First-principles data

C8H10O3 (space group P-1)
functional: r2SCAN+rVV10
nearest neighbours (H–O): 1.01 Å
nearest neighbours (C–H): 1.08 Å
nearest neighbours (C–O): 1.23 Å
nearest neighbours (C–C): 1.36 Å

AlCo2Si (space group P4/mmm), (110) surface, 7.6-Å-thick slab
functional: DFT-HSE06
remark: doubtful: it includes the strain energy of another functional's geometry
surface energy: 2.20 J/m2